Calculated properties

LaI3 in Cmcm
functional: HSE06+D3
total magnetic moment per atom: 0.00 μB per atom

ThRu₂SiC in Cmcm
functional: DFT (r2SCAN)
total magnetic moment per atom: 0.00 μB per atom

defect pyrochlore RbNiCrF₆ in Imma
functional: r²SCAN+U+rVV10
total magnetic moment per atom: 0.11 μB per atom

MgZn₂P₂ in P-3m1
functional: DFT (r2SCAN)
total magnetic moment per atom: 0.00 μB per atom

K₂Sc₂SnS₆ in P-31m
functional: DFT (PBE)
total magnetic moment per atom: 0.00 μB per atom

tetragonal AgTmTe₂
functional: r²SCAN+rVV10
remark: 4f moments left out
total magnetic moment per atom: 0.00 μB per atom

KAu3Sn2 in C2/m
functional: DFT (r2SCAN)
total magnetic moment per atom: 0.00 μB per atom

CoGaN₂ in I-42d
functional: DFT (r2SCAN)
total magnetic moment per atom: 0.00 μB per atom

CaCoGe₂O₆ in C2/c
functional: r²SCAN+U
total magnetic moment per atom: 0.00 μB per atom

LuYO₂Te in P4/nmm
functional: DFT (r2SCAN)
total magnetic moment per atom: 0.00 μB per atom

Sn₂(BF₄)Cl₃ in P31m
functional: r²SCAN+rVV10
total magnetic moment per atom: 0.00 μB per atom

Ho₂ScNi₂ in P4/mbm
functional: DFT (r2SCAN)
remark: 4f moments left out
total magnetic moment per atom: 0.00 μB per atom

BaNiF₄ in C2/c
functional: r²SCAN+U
total magnetic moment per atom: 0.00 μB per atom

chalcopyrite LiAlTe₂
functional: DFT (r2SCAN)
total magnetic moment per atom: 0.00 μB per atom

BaTeO₂F₂ in P3₁21
functional: DFT (PBE)
total magnetic moment per atom: 0.00 μB per atom

Cs2CeCl6 in P-3m1
functional: r²SCAN+rVV10
total magnetic moment per atom: 0.00 μB per atom